WTeReSe₉ in P3m1, no. 156 / GGA-PBEsol / volume of the conventional unit cell (Z = 1) 296.1 Å³ / volume per atom 24.68 Å³
NaLiNb₂O₆ in R3, no. 146 / PBE0 / volume of the conventional unit cell (hexagonal axes) 341.4 Å³ / number of formula units Z 3 / volume per atom 11.38 Å³
Ta4W2Mo3 in P-3m1 / r2SCAN meta-GGA / volume of the conventional unit cell (9 atoms) 149.4 Å³ / volume per atom 16.60 Å³
ZnAu2O2 in P41212 / r2SCAN meta-GGA / volume of the conventional unit cell (20 atoms) 289.4 Å³
CrMoN₂ in P3̄m1, no. 164 / PET-MAD-S 1.6 (machine-learned potential) / volume of the conventional unit cell (Z = 1) 36.16 Å³
Ti₂InN in P6₃/mmc, no. 194 / MACE-MPA-0 (machine-learned potential) / volume of the conventional unit cell 116.9 Å³ / number of atoms in the cell 8 / volume per atom 14.61 Å³
MnP-type platinum monogermanide in Pnma, no. 62 / HSE12s / volume of the conventional unit cell 129.3 Å³ / number of formula units Z 4
Ac₄GeTe₃ in Cmmm, no. 65 / r²SCAN+rVV10 / volume of the conventional unit cell (Z = 2) 589.3 Å³ / volume per atom 36.83 Å³
KCaGd2Y3O5Cl6 in Cm / HSE06 hybrid DFT / volume of the conventional unit cell (36 atoms) 845.6 Å³ / volume per atom 23.49 Å³
HgPSeS₂ in C2/m, no. 12 / PET-OMAD-S+D3(BJ) (machine-learned potential) / volume of the conventional unit cell 433.5 Å³ / number of atoms in the cell 20
8H-zinc sulphide / r²SCAN+D3(BJ) / volume of the conventional unit cell 308.3 Å³ / number of formula units Z 8
AgAlSe₂ (silver aluminium selenide) in P4̄m2, no. 115 / PBEsol+D3(BJ) / volume of the conventional unit cell 93.51 Å³ / number of atoms in the cell 4 / volume per atom 23.38 Å³